With r2SCAN+U, we obtain for Li2FeP4O12 in Pc a G-modulus of 35 GPa and a Young's modulus of elasticity of 88 GPa.
Calculations on Cu₄Hf₃O₈ in R3̄m, No. 166 with r²SCAN yield a G-modulus of 42 GPa and a Young's modulus of elasticity of 115 GPa.
Calculations on HoMoC2 in Pnma with r²SCAN yield a G-modulus of 116 GPa, a Young's modulus of elasticity of 294 GPa, a lateral contraction ratio ν of 0.27, a ρ of 9.23 g/cm³, an inverse volume compressibility of 211 GPa and an AU of 0.11.
Calculations on Sc₂IrPt₃Ge₄ in P4̄m2, No. 115 with r²SCAN yield a G-modulus of 41.9 GPa, a Young's modulus of elasticity of 116 GPa, a lateral contraction ratio ν of 0.38, a ρ of 11.1 g/cm³, an inverse volume compressibility of 158 GPa and an AU of 1.0.
Calculations on C7H5KOS in C2/c with r2SCAN+rVV10 yield a G-modulus of 6.3 GPa, a Young's modulus of elasticity of 16.6 GPa, a lateral contraction ratio ν of 0.31, a ρ of 1.64 g/cm³, an inverse volume compressibility of 14.7 GPa and an AU of 0.48.
With r2SCAN+U, we obtain for Ge₂VO₆ in P2₁/c, No. 14 a G-modulus of 52.8 GPa, a Young's modulus of elasticity of 125 GPa, a lateral contraction ratio ν of 0.18, a ρ of 4.34 g/cm³, an inverse volume compressibility of 63.4 GPa and an AU of 0.34.
Calculations on Zn₄OS₃ in P4̄3m, No. 215 with r²SCAN yield a G-modulus of 37 GPa and a Young's modulus of elasticity of 97 GPa.
Calculations on Ba₂InReO₆ in Fm3̄m, No. 225 with r²SCAN yield a G-modulus of 61.1 GPa, a Young's modulus of elasticity of 163 GPa, a lateral contraction ratio ν of 0.33, a ρ of 7.96 g/cm³, an inverse volume compressibility of 160 GPa and an AU of 0.12.
Calculations on CaMn2ZrO6 in R3 with r2SCAN+U yield a G-modulus of 66.3 GPa, a Young's modulus of elasticity of 173 GPa, a lateral contraction ratio ν of 0.30, a ρ of 4.82 g/cm³, an inverse volume compressibility of 136 GPa and an AU of 0.32.
With r²SCAN, we obtain for Pt₃AuSn₆ in R3̄m, No. 166 a G-modulus of 27.2 GPa, a Young's modulus of elasticity of 75.0 GPa, a lateral contraction ratio ν of 0.38, a ρ of 11.1 g/cm³, an inverse volume compressibility of 104 GPa and an AU of 1.0.
With r²SCAN, we obtain for Cs₂AgH₃ in C2/c, No. 15 a G-modulus of 5.0 GPa, a Young's modulus of elasticity of 12.9 GPa, a lateral contraction ratio ν of 0.31, a ρ of 4.00 g/cm³, an inverse volume compressibility of 11.0 GPa and an AU of 0.77.
With r²SCAN, we obtain for Li₅NCl₂ in R3̄m, No. 166 a G-modulus of 29.8 GPa, a Young's modulus of elasticity of 71.6 GPa, a lateral contraction ratio ν of 0.20, a ρ of 1.83 g/cm³, an inverse volume compressibility of 40.0 GPa and an AU of 0.10.
Calculations on Ni₂CuB in C2/m, No. 12 with r²SCAN yield a G-modulus of 72.3 GPa, a Young's modulus of elasticity of 194 GPa, a lateral contraction ratio ν of 0.35, a ρ of 8.38 g/cm³, an inverse volume compressibility of 208 GPa and an AU of 1.7.
With r2SCAN+rVV10, we obtain for Ag₂HgGeTe₄ in I4̄2m, No. 121 a G-modulus of 13 GPa and a Young's modulus of elasticity of 36 GPa.
With r2SCAN+rVV10, we obtain for Sr₃AlSb₃ in Cmce, No. 64 a G-modulus of 21 GPa and a Young's modulus of elasticity of 54 GPa.
Calculations on anti-CdCl2-type caesium oxide with r2SCAN+rVV10 yield a G-modulus of 6.3 GPa, a Young's modulus of elasticity of 16.5 GPa, a lateral contraction ratio ν of 0.31, a ρ of 4.89 g/cm³, an inverse volume compressibility of 13.9 GPa and an AU of 0.47. In the lab, Cs2O (R-3m) shows a density of 4.69 g/cm³ (CdCl2 type, pycnometric).
Calculations on ScIn2Ga in P4/mmm with r²SCAN yield a G-modulus of 27.8 GPa, a Young's modulus of elasticity of 73.6 GPa, a lateral contraction ratio ν of 0.32, a ρ of 6.86 g/cm³, an inverse volume compressibility of 69.7 GPa and an AU of 0.16.
Calculations on Ti₃FeAs₂ in P4̄m2, No. 115 with r²SCAN yield a G-modulus of 59.2 GPa, a Young's modulus of elasticity of 156 GPa, a lateral contraction ratio ν of 0.32, a ρ of 6.40 g/cm³, an inverse volume compressibility of 145 GPa and an AU of 2.5.
With r²SCAN, we obtain for PtRuO₄ in Cmmm, No. 65 a G-modulus of 97.0 GPa, a Young's modulus of elasticity of 259 GPa, a lateral contraction ratio ν of 0.34, a ρ of 9.30 g/cm³, an inverse volume compressibility of 259 GPa and an AU of 4.5.
Calculations on C6H6ClCuNO3 in P-1 with r2SCAN+rVV10 yield a G-modulus of 11.3 GPa, a Young's modulus of elasticity of 29.9 GPa, a lateral contraction ratio ν of 0.32, a ρ of 2.20 g/cm³, an inverse volume compressibility of 16.0 GPa and an AU of 12.
With r²SCAN, we obtain for Zn₃Al₇ in C2/m, No. 12 a G-modulus of 33.1 GPa, a Young's modulus of elasticity of 88.4 GPa, a lateral contraction ratio ν of 0.34, a ρ of 4.09 g/cm³, an inverse volume compressibility of 89.6 GPa and an AU of 0.02.
Calculations on Pd₃Au₂Zn₄ in C2/m, No. 12 with r²SCAN yield a G-modulus of 39.4 GPa, a Young's modulus of elasticity of 109 GPa, a lateral contraction ratio ν of 0.38, a ρ of 12.2 g/cm³, an inverse volume compressibility of 149 GPa and an AU of 3.1.
Calculations on Hf11N12 in P-3m1 with r²SCAN yield a G-modulus of 127 GPa and a Young's modulus of elasticity of 326 GPa.
Calculations on Ba₃Ca₄Ag₄ in Immm, No. 71 with r²SCAN yield a G-modulus of 8.0 GPa, a Young's modulus of elasticity of 21.5 GPa, a lateral contraction ratio ν of 0.34, a ρ of 4.25 g/cm³, an inverse volume compressibility of 22.9 GPa and an AU of 0.81.